First-principles data

r²SCAN gives CaTh3N4 [Pm-3m] a unit cell volume of 134.5 Å³ and a number of formula units Z of 1.

PET-MAD-S 1.6 (machine-learned potential) predicts that ordered Sc0.8Al0.2N [I4/mmm] has a volume of the conventional unit cell of 214.9 Å³ and a number of atoms in the cell of 20.

SevenNet-0 (machine-learned potential) gives SbNbO4 [Cmc2_1] a cell volume (24 atoms) of 352.8 Å³.

GGA-PBEsol predicts that KLaHf2O6 [P4/mmm] has a unit cell volume of 135.8 Å³ and a number of formula units Z of 1.

SevenNet-0 (machine-learned potential) gives L10 AuCu [P4/mmm] a unit cell volume (Z = 1) of 30.03 Å³.

MACE-MPA-0+D3(BJ) (machine-learned potential) gives Cd5S3SeTe [Imm2] a conventional cell volume of 554.9 Å³ and a number of formula units Z of 2.

r²SCAN predicts that CuNb2PS2 [P6_3mc] has a unit cell volume of 194.9 Å³ and a number of formula units Z of 2.

r2SCAN+rVV10 predicts that YCd2AsSe2 [R3m] has a unit cell volume (hexagonal axes) of 486.2 Å³ and a number of atoms in the cell of 18.

HSE predicts that GdAu6Si2 [P4/mmm] has a unit cell volume (Z = 1) of 163.0 Å³ and a volume per atom of 18.11 Å³.

r2SCANh gives KHI2 [C2/m] a unit cell volume (8 atoms) of 327.6 Å³.

r²SCAN predicts that Nb2WB6 [R-3m] has a unit-cell volume (hexagonal axes) of 245.1 Å³ and a number of atoms in the cell of 27.

r²SCAN predicts that Al6TeO12 [R-3] has a unit-cell volume (hexagonal axes) of 517.0 Å³, a number of atoms in the cell of 57 and a volume per atom of 9.070 Å³.

r2SCAN+rVV10 gives Cs2In3Br9 [P-3m1] a conventional cell volume (Z = 1) of 465.2 Å³.

DFT-LDA predicts that GaAl2InAs2PSb [Pm] has a conventional cell volume of 194.8 Å³ and a number of formula units Z of 1.

r²SCAN predicts that LaMn2Al9 [P6/mmm] has a unit cell volume (Z = 1) of 214.3 Å³.

HSEsol predicts that ordered Ga0.5In0.5P0.75As0.25 [Cmm2] has a unit cell volume of 366.5 Å³ and a number of atoms in the cell of 16.